Computed values

r2SCAN+DMFT at 600 K, paramagnetic gives Nb4Sr3O12 [Im-3] a m*/m_DFT from DMFT of 1.14, a DMFT electronic specific heat coefficient per formula unit of 11.4 mJ/(mol K²), an equal-time local moment from DMFT of 1.4 μB, a local magnetic moment at long times in dynamical mean-field theory of 0.11 μB and an E_g (DMFT, paramagnetic) of 0.0 eV.